| Crystal | Symmetry | Functional | Result |
|---|---|---|---|
| AgAlO2 | P63/mmc | GGA-PBEsol | unit cell volume (Z = 2) 88.27 Å³ |
| orthorhombic Cr1 Mo1 O6 | Amm2, No. 38 | MACE-MPA-0 (machine-learned potential) | volume of the unit cell 254.5 Å³; number of formula units Z 2 |
| monoclinic Be1 N2 Si1 | Cc, No. 9 | r²SCAN | unit-cell volume 149.0 Å³; number of atoms in the cell 16; volume per atom 9.310 Å³ |
| TiW5Sb2 | P-4m2 | GGA-PBEsol | cell volume V (Z = 1) 131.2 Å³ |